DFT results

Formula  Space group  System  Method  Remark  net magnetic moment of the defect with charge -2 [Bohr magnetons]
ordered Hf$_{0.5}$Zr$_{0.5}$O$_2$  Pc  Si$_{\mathrm{Hf}}$–Si$_{\mathrm{Hf}}$ pair, ordered alloy structure  HSE06  some electrons of Si_Hf–Si_Hf(-2) may be the host's own  0